Zn2SiO4 (Imma) / r2SCAN+rVV10 / unit-cell volume (Z = 4): 270.7 Å³
NaLaOsH6 (F-43m) / r²SCAN / cell volume V: 393.5 Å³ / number of formula units Z: 4 / volume per atom: 10.93 Å³
La2MgNiO6 (R-3) / r²SCAN / cell volume V (hexagonal axes, 30 atoms): 342.0 Å³
orthorhombic SnGe7 (Pmm2) / GGA-PBE / cell volume V: 411.3 Å³ / number of formula units Z: 2 / volume per atom: 25.71 Å³
monoclinic Mg2Nb2O7 (C2/m) / r2SCAN+rVV10 / cell volume (Z = 2): 293.9 Å³ / volume per atom: 13.36 Å³
trigonal AsS2 (P-3m1) / r2SCAN+D3(BJ) / unit-cell volume (Z = 1): 59.82 Å³
trigonal FeNiCl6 (P-31m) / rev-vdW-DF2 (remark: doubtful) / unit cell volume (8 atoms): 171.6 Å³
monoclinic Cd3Zn8 (C2/m) / HISS / cell volume V: 379.3 Å³ / number of formula units Z: 2
Sr4LaBiTe4 (I4/m) / r²SCAN / unit cell volume (Z = 2): 751.6 Å³ / volume per atom: 37.58 Å³
monoclinic NH4PCl4 (C2/m) / r2SCAN+D4 / cell volume: 814.0 Å³ / number of atoms in the cell: 40 / volume per atom: 20.35 Å³
GaAlN2 (P3m1) / r2SCAN+D4 / unit-cell volume: 43.20 Å³ / number of formula units Z: 1
rhombohedral YSc2InN4 (R3m) / PET-MAD-S 1.6 (machine-learned potential) / unit cell volume (hexagonal axes, Z = 3): 297.9 Å³